First-principles data

r²SCAN gives TbCd3 [P63/mmc] a crystallographic density D_x of 8.88 g/cm^3, an E_hull (compound itself excluded from the hull) of -23 meV atom⁻¹ and a total density of states (TDOS) at E_F of 0.48 per eV per atom.
r²SCAN+rVV10 gives cesium copper sulfide (CsCuS) [Cmcm] a calculated smallest direct gap of 1.68 eV.
evGW0 gives potassium sodium aluminum hydride (K4Na2Al2H11) [P4mm] a calculated band gap of 2.4 eV.
B3LYP gives HfSiC2 [P3m1] a calculated band gap of 2.4 eV.
r²SCAN+U+rVV10 gives manganese tungsten bromide (Mn3W2Br12) [P2/m] (remark: the magnetic order is undecided) a saturation magnetic polarisation J_s of 0.12 T and an energy gain of the FM state over the most stable alternative spin configuration of -119.6 meV per magnetic atom.
r²SCAN predicts that VWP [Pnma] has an average volume per atom of 13 Å³/atom.
r²SCAN with spin-orbit coupling gives Sr2Pb intermetallic [Fm-3m] a VB-edge spin splitting Δ_v from r2SCAN of 0.000 meV, an α_R (VBM, r2SCAN) of 0.00 eV Å, a CBM spin splitting (r2SCAN) of 0.000 meV, a r2SCAN Rashba coefficient α_R at the CBM of 0.00 eV Å and a valley splitting at the valence band maximum (r2SCAN) of 0.000 meV.
PET-OMat-S (machine-learned potential) gives FePtPdNi intermetallic [Pmmm] (+2% uniaxial strain along [001], other dimensions held) a strain energy per atom of 4.151 meV atom⁻¹ and a uniaxial stress σ (positive in tension) of 4.827 GPa.